- A7 antimony, under uniaxial strain of -1% in the [1-100] direction: r2SCAN meta-GGA unscreened plasma energy averaged over polarisation directions 2.332 eV, directionally averaged resistivity–mean free path product 89.58 10⁻¹⁶ Ω m²